| Compound | Space group | System | expt. | Method | Remark | Result |
|---|---|---|---|---|---|---|
| orthorhombic Ga2Sn2S5 | Pna2_1 | - | - | r2SCAN meta-GGA | - | free path beyond which half of the heat is carried at 300 K by the Boltzmann equation in r2SCAN 41.0 nm; share of the heat-carrying phonons' scattering that is by four-phonon collisions at 300 K by the Boltzmann equation in r2SCAN 10.3 % |
| orthorhombic Na2UO4 | Cmmm | - | density 5.71 g/cm³ (orthorhombic); Na2UO4 (β): formation enthalpy -1884.6 kJ/mol (298.15 K, solution calorimetry) | r2SCAN meta-GGA | - | energy above hull 56 meV/atom; cohesive energy 5.47 eV/atom; density 5.11 g/cm³; formation energy with spin-orbit coupling -2.792 eV/atom |
| trigonal Nb3SeBr7 | P3m1 | - | - | r2SCAN+rVV10 | - | exfoliation energy 17.0 meV/Å²; exfoliation energy 68 meV/atom; layer step in vacuum level 0.75 eV; layer thickness between outermost nuclei 3.59 Å; layer strain when freed 0.0 % |
| rhombohedral ZrNbC2 | R-3m | - | - | MS2 | - | density of states within about 0.2 eV of the Fermi level 0.310 states/eV per atom; mean Fermi velocity 6.556 10⁵ m/s |
| trigonal Ag2MnF6 | P-3 | - | - | r2SCAN+U shifted to the HSE06 gap | - | onset of direct absorption at 1 per μm 2.94 eV; calculated onset above band gap 0.04 eV; onset of direct absorption at 10 per μm 3.04 eV; direct absorption at 589 nm 0.00 per μm; efficiency of an ideal solar cell 0.5 μm thick by direct absorption 5.2 % |
| rhombohedral RuCo3GeSi3 | R3 | - | - | AM05 | doubtful: the smearing may have much effect on the result | magnetic moment 0.0 μB/atom |
| orthorhombic V2RhPt5 | Amm2 | - | - | r2SCAN meta-GGA | - | elastic constant (C11) 401 GPa; elastic constant (C12) 188 GPa; elastic constant (C13) 186 GPa; elastic constant (C22) 414 GPa; elastic constant (C23) 180 GPa; elastic constant (C33) 399 GPa |
| β-PbF2 | - | mobile electrons | - | r2SCAN with spin–orbit coupling | - | Seebeck coefficient at 600 K (doping 1e+18 per cm³) -689 μV/K; Seebeck coefficient at 600 K (doping 1e+19 per cm³) -491 μV/K; Seebeck coefficient at 600 K (doping 1e+20 per cm³) -295 μV/K; Seebeck coefficient at 600 K (doping 1e+21 per cm³) -119 μV/K |
| hexagonal CsSb4O6Cl | P6/mmm | - | - | r2SCAN+rVV10 shifted to the HSE06 gap | - | refractive index at 589 nm (across c) 2.03; refractive index at 589 nm (along c) 1.88 |
| rhombohedral RbLuSe2 | R-3m | free holes | - | r2SCAN with spin–orbit coupling | - | Seebeck coefficient at 600 K (doping 1e+18 per cm³) 549 μV/K; Seebeck coefficient at 600 K (doping 1e+19 per cm³) 353 μV/K; Seebeck coefficient at 600 K (doping 1e+20 per cm³) 175 μV/K; Seebeck coefficient at 600 K (doping 1e+21 per cm³) 65 μV/K |
| largely disordered Sr3Ir/Al2O3 interface, with 2 interfacial O atoms per nm² | - | - | - | r2SCAN with HSE06 band edges | a learned potential made the glass; doubtful | hole barrier 5.559 eV |
| C8H12Ag2N4O6S | C2/c | - | - | r2SCAN+rVV10 | - | bulk modulus 30 GPa |